Simulation summary

With PET-OMat-S (machine-learned potential), we obtain for Ga7P4Sb3 [R3m] a G_H of 34.18 GPa, a VRH-averaged elastic modulus E of 85.38 GPa, an elastic modulus C11 of 104.8 GPa, an elastic modulus C12 of 31.87 GPa, an elastic modulus C13 of 29.70 GPa and an elastic modulus C33 of 118.3 GPa.
With DFT-r2SCAN, we obtain for TiV3Zn2C2 [P3m1] a ⟨ε_2^inter⟩ (800–2500 nm) of 35.
Calculations on Zr3Rh2CuAl3 [P-62m] with DFT-r2SCAN yield a N(E_F) of 0.31 per eV per atom.
With MS0, we obtain for the (010) surface of InGa2Al2P5 [Cm] (7.8 Å film) a surface electron affinity of 4.01 eV.